Calculated properties

Compound; Space group; System; Functional; Remark; Result
orthorhombic IrPd; Pmmn; -; DFT (r2SCAN); metallic, and in good metals electrons carry most of the heat; "bulk-to-shear modulus ratio 2.24; v_l 4.99 km/s; transverse sound velocity 2.64 km/s; average elastic wave velocity v_m 2.95 km/s; Debye temperature T_D 360 K; lower limit of lattice thermal conductivity 0.96 W/m·K"
cubic Hf2CoPd; Fm-3m; (110)-oriented surface; RPBE; -; *CO adsorption energy ΔE from RPBE -1.84 eV